Simulation summary

NaZnSiO₄H (space group P2₁2₁2₁), positive charge carriers (holes) / HSE06 + SOC / Seebeck coefficient at 300 K and a carrier concentration of 1e+18 cm⁻³ 704 μV/K / Seebeck coefficient at 300 K and a carrier concentration of 1e+19 cm⁻³ 506 μV/K / Seebeck coefficient at 300 K and a carrier concentration of 1e+20 cm⁻³ 314 μV/K / Seebeck coefficient at 300 K and a carrier concentration of 1e+21 cm⁻³ 143 μV/K